First-principles data

TiOsCoGa in F-43m, on the lattice of TiFeCoGa
functional: SevenNet-0 (machine-learned potential)
minimum optical phonon frequency ω_min at the Γ point (imaginary modes negative): 129.4 cm-1

B11 TiAg in P4/nmm, (101) surface, Ti termination above Ag
functional: r²SCAN
change in distance of the outermost Ti atoms from the slab midplane on relaxation: -0.21 Å